Simulation summary

When CAl4Cl6O [R3m] (at 2 GPa) is calculated with HSE06+BSE, the Eb (lowest direct exciton) is 1.305 eV and the EX (lowest bright state) is 2.132 eV.
We ran HSE06+BSE on PbZr₂Ba₃O₉ [P-3m1] and found that its Eb (lowest direct exciton) is 0.717 eV and its index of refraction at 589 nm (excitons included) is 2.277.
When ZrPbP₂O₈ [P-3m1] (lattice parameters set to BaZrP₂O₈ values) is calculated with HSE06+BSE, the Eb (lowest direct exciton) is 0.987 eV, the EX (lowest bright state) is 4.541 eV and the index of refraction at 589 nm (excitons included) is 1.957.
When AlAsO4 [Cmcm] (on the lattice of AlNbO4) is calculated with HSE06+BSE, the Eb (lowest direct exciton) is 0.680 eV and the index of refraction at 589 nm (excitons included) is 1.880. When unstrained AlAsO4 (trigonal, P3121) is measured, the refractive index is 1.596 (at 589.6 nm).
We ran HSE06+BSE on GaSnAgF₆ [P3] (under biaxial strain of -1.5% in the (0001) plane) and found that its Eb (lowest direct exciton) is 2.039 eV, its EX (lowest bright state) is 4.511 eV and its index of refraction at 589 nm (excitons included) is 1.921.
We ran G0W0+BSE on TiScY₂O₆ [R-3] and found that its Eb (lowest direct exciton) is 2.060 eV, its EX (lowest bright state) is 2.485 eV and its threshold energy for strong absorption (10 per micrometer) is 2.420 eV.